Calculated properties

When TbCuGe(11-20) surface (P6<sub>3</sub>mc, #186) (t<sub>film</sub> = 4.2 Å) is calculated with SevenNet-0 (machine-learned potential) (remark: doubtful), the surface energy is 1.40 J/m2. We ran r²SCAN + spin-orbit coupling on electron carriers in Pt<sub>2</sub>GeO<sub>6</sub> (C2/m, #12) and found that its highest power factor over relaxation time (with a coefficient of at least 100 microvolt per K, 300 K) is 4.7 ×10¹⁰ W/(m K² s). When BaCuAs (P2<sub>1</sub>3, #198) is calculated with PBEsol, the hole mass (harmonic mean over directions) is 0.735 m_e, the shear modulus (Hill average) is 18.07 GPa, the Young's modulus (Hill average) is 48.68 GPa, the elastic constant C11 is 64.43 GPa and the elastic constant C12 is 47.36 GPa. We ran r2SCAN on Ir<sub>4</sub>InB<sub>4</sub> (P4<sub>2</sub>/n, #86) and found that its electrons per atom (filled shells, B 2p) is 2.5 and its band centre from the Fermi level (filled shells, B 2p) is -5.64 eV. We ran HSE06 on Cd<sub>3</sub>MgS<sub>2</sub>Se<sub>2</sub> (R3m, #160) and found that its lowest optical phonon at the zone centre (negative if imaginary) is 33.00 cm⁻¹. We ran r²SCAN+rVV10 on C<sub>11</sub>H<sub>9</sub>N<sub>5</sub>O<sub>8</sub> (Cc, #9) and found that its volume is 9.3 Å³/atom. We ran r2SCAN on SrRh<sub>2</sub>Si (Pmmn, #59) and found that its states at the Fermi level per eV per atom of its element (Sr 4d) is 0.25, its states at the Fermi level per eV per atom of its element (Rh 4d) is 0.37 and its states at the Fermi level per eV per atom of its element (Si 3p) is 0.32. We ran r²SCAN+rVV10 on BiSeAt (P3m1) and found that its exfoliation energy is 17.1 meV/Å², its exfoliation energy is 89 meV/atom and its layer step in vacuum level is 0.47 eV. We ran r2SCAN on SrPt<sub>2</sub>InSn (P2<sub>1</sub>/m, #11) and found that its field gradient Vzz (Sr) is 3.06 ×10²¹ V/m², its field gradient's asymmetry (Sr) is 0.71, its quadrupole coupling size (Sr) is 22.5 MHz, its highest NQR line (Sr) is 3.60 MHz, its field gradient Vzz (In) is 1.08 ×10²¹ V/m² and its field gradient's asymmetry (In) is 0.83. When Y<sub>4</sub>CoIn (C2/c, #15) is calculated with r2SCAN, the electrons per atom (filled shells, In 5p) is 2.6 and the band centre from the Fermi level (filled shells, In 5p) is -1.61 eV. When AgGaGeTe4 (I-4) is calculated with r²SCAN+rVV10, the bulk modulus is 34 GPa. We ran r2SCAN on LiSiBO<sub>4</sub> (I-4, #82) and found that its largest Pockels coefficient is 0.45 pm/V, its largest n3r is 1.89 pm/V and its largest n3r over the permittivity along the field is 0.28 pm/V. When SrCdZn<sub>2</sub>Si<sub>2</sub> (P-3m1, #164) is calculated with r2SCAN, the resistivity times mean free path, ρλ (along c) is 86.08 10⁻¹⁶ Ω m². We ran PET-OMAD-S (machine-learned potential) on Ni3N (P6322) (+2.4% biaxial strain in the (10-10) plane, other dimensions held) and found that its lowest optical phonon at the zone centre (negative if imaginary) is 139.8 cm⁻¹. We ran r2SCAN on NbCo2B2 (I4/mmm) (remark: metallic, and in good metals electrons carry most of the heat) and found that its electronic thermal conductivity by Wiedemann Franz at 300 K is 55 W/(m K), its bulk over shear modulus is 1.55, its longitudinal sound speed is 8.31 km/s, its transverse sound speed is 4.89 km/s, its mean sound speed is 5.42 km/s, its Debye temperature is 760 K and its minimum lattice thermal conductivity is 2.2 W/(m K). We ran r²SCAN+U on TiTa<sub>3</sub>(PO<sub>4</sub>)<sub>6</sub> (P1, #1) and found that its bulk over shear modulus is 2.01, its longitudinal sound speed is 5.53 km/s, its transverse sound speed is 3.02 km/s, its mean sound speed is 3.37 km/s, its Debye temperature is 414 K and its minimum lattice thermal conductivity is 1.1 W/(m K).